First-principles data

formula; space group; theory; remark; result
MnTi25O52; I-4; r²SCAN+U; the magnetic order is undecided; "highest magnetic moment on any atom 2.59 μ_B; J_s 0.04 T; energy of the lowest non-ferromagnetic order relative to the ferromagnetic state 0.0 meV per magnetic atom"
Al1 Au1 Zr1; #62; r²SCAN; -; "highest magnetic moment on any atom 0.29 μ_B; J_s 0.11 T; abs(P(E_F)) 20 %; energy of the lowest non-ferromagnetic order relative to the ferromagnetic state 13 meV per magnetic atom"
Mn2 Rh1 Ti1; #129; r²SCAN; -; "highest magnetic moment on any atom 3.86 μ_B; J_s 0.16 T; abs(P(E_F)) 12 %; energy of the lowest non-ferromagnetic order relative to the ferromagnetic state -104 meV per magnetic atom"
bonaccordite (Ni2FeO2(BO3)); -; r²SCAN+U; -; "highest magnetic moment on any atom 3.96 μ_B; J_s 0.41 T; energy of the lowest non-ferromagnetic order relative to the ferromagnetic state -46 meV per magnetic atom"
Co2 In5 Zr4; #10; r²SCAN; -; "highest magnetic moment on any atom 1.07 μ_B; J_s 0.00 T; abs(P(E_F)) 0.00 %; energy of the lowest non-ferromagnetic order relative to the ferromagnetic state -35 meV per magnetic atom"
W2FeB2; P4/mbm; r²SCAN; -; "highest magnetic moment on any atom 2.39 μ_B; J_s 0.00 T; abs(P(E_F)) 0.00 %; energy of the lowest non-ferromagnetic order relative to the ferromagnetic state -64 meV per magnetic atom"
Ba4 Cu1 Mn1 Rh4; #10; r²SCAN+rVV10; -; "highest magnetic moment on any atom 3.80 μ_B; J_s 0.02 T; abs(P(E_F)) 9 %; energy of the lowest non-ferromagnetic order relative to the ferromagnetic state -85 meV per magnetic atom"
BaLaNb2O6; Cmmm; r²SCAN; the magnetic order is undecided; "highest magnetic moment on any atom 0.26 μ_B; J_s 0.00 T; abs(P(E_F)) 0.00 %; energy of the lowest non-ferromagnetic order relative to the ferromagnetic state -2 meV per magnetic atom"